First-principles data

- K₂Sm₂IrO₇ (R-3c), evaluated at temperature T = 600 K: DFT (r2SCAN) median mean free path of heat-carrying phonons 14 nm, median heat-carrier speed 2.3 km/s, median lifetime of the phonons responsible for heat conduction 5.4 ps
- AlF3 (Im-3), at 300 K: DFT (r2SCAN) median mean free path of heat-carrying phonons 9.6 nm, median heat-carrier speed 3.5 km/s, median lifetime of the phonons responsible for heat conduction 3.2 ps
- Y₆MnSn₂S₁₄ (P3), evaluated at temperature T = 600 K: DFT (r2SCAN) median mean free path of heat-carrying phonons 9.8 nm, median heat-carrier speed 2.4 km/s, median lifetime of the phonons responsible for heat conduction 4.2 ps
- ErBi₂O₄I (P4/mmm), evaluated at temperature T = 300 K: DFT (r2SCAN) median mean free path of heat-carrying phonons 18 nm, median heat-carrier speed 1.9 km/s, median lifetime of the phonons responsible for heat conduction 10 ps